- Ba$_3$SrSb$_2$O$_9$ [No. 2], $\mathrm{V_{O}}$ center, on the 2i (0.05, 0.56, 0.23) site: hybrid DFT (HSE06) (remark: further charges may be stable) (0/+2) defect level above the top of the valence band 2.91 eV, (0/+2) defect level below the bottom of the conduction band 2.22 eV
- PbAs$_2$O$_6$ [No. 162], $\mathrm{As_{i}}$ center: hybrid DFT (HSE06) (+1/+3) defect level above the top of the valence band 1.54 eV, (+1/+3) defect level below the bottom of the conduction band 2.32 eV, (0/+1) defect level above the top of the valence band 2.54 eV, (0/+1) defect level below the bottom of the conduction band 1.32 eV, (-1/0) defect level above the top of the valence band 2.72 eV, (-1/0) defect level below the bottom of the conduction band 1.14 eV
- BiSb$_3$Te$_6$ [No. 166], $\mathrm{F_{Te}}$ center, 18h site at (0.16, 0.84, 0.12): r²SCAN+rVV10 with HSE06 band edges (remark: further charges may be stable) (-1/+1) defect level above the top of the valence band 0.29 eV, (-1/+1) defect level below the bottom of the conduction band 0.23 eV
- KNa$_2$YSi$_6$O$_{15}$ [No. 74], $\mathrm{Zr_{Y}}$ center: hybrid DFT (HSE06) (remark: further charges may be stable) (0/+1) defect level above the top of the valence band 5.89 eV, (0/+1) defect level below the bottom of the conduction band 0.82 eV
- Cu$_2$CdSnSe$_2$S$_2$ [No. 5], $\mathrm{In_{Cd}}$ center: DD-RSH-CAM (0/+1) defect level above the top of the valence band 1.20 eV, (0/+1) defect level below the bottom of the conduction band 0.00 eV
- PtGeSe [No. 29], $\mathrm{I_{Se}}$ center: hybrid DFT (HSE06) (remark: further charges may be stable) (0/+1) defect level above the top of the valence band 0.85 eV, (0/+1) defect level below the bottom of the conduction band 0.00 eV
- ZnBeGe$_2$N$_4$ [No. 82], $\mathrm{Li_{Zn}}$ center: r²SCAN with HSE06 band edges (remark: further charges may be stable) (-1/0) defect level above the top of the valence band 0.63 eV, (-1/0) defect level below the bottom of the conduction band 3.20 eV
- BaAu$_2$O$_4$ [No. 88], $\mathrm{Au_{Ba}}$ center: r²SCAN with HSE06 band edges (remark: further charges may be stable) (-1/0) defect level above the top of the valence band 1.56 eV, (-1/0) defect level below the bottom of the conduction band 1.54 eV
- Sr$_2$SnO$_4$ (distrontium stannate) [No. 64], $\mathrm{V_{Sr}}$ center: r²SCAN with HSE06 band edges (-2/-1) defect level above the top of the valence band 1.60 eV, (-2/-1) defect level below the bottom of the conduction band 3.00 eV
- chalcopyrite CuGaSe2 [I-42d, tetragonal], Tm incorporated on the Cu sublattice: hybrid DFT (HSE06) (remark: further charges may be stable; 4f levels left out) (0/+2) defect level above the top of the valence band 1.37 eV, (0/+2) defect level below the bottom of the conduction band 0.05 eV
- Dy$_3$CuGeSe$_7$ [No. 173], $\mathrm{Zr_{Dy}}$ center: hybrid DFT (HSE06) (remark: 4f levels left out) (0/+1) defect level above the top of the valence band 1.59 eV, (0/+1) defect level below the bottom of the conduction band 0.45 eV
- Tm$_6$UO$_{12}$ [No. 148], $\mathrm{Nb_{U}}$ center: DD-RSH-CAM (remark: 4f levels left out) (0/+1) defect level above the top of the valence band 1.77 eV, (0/+1) defect level below the bottom of the conduction band 3.53 eV, (-1/0) defect level above the top of the valence band 1.89 eV, (-1/0) defect level below the bottom of the conduction band 3.40 eV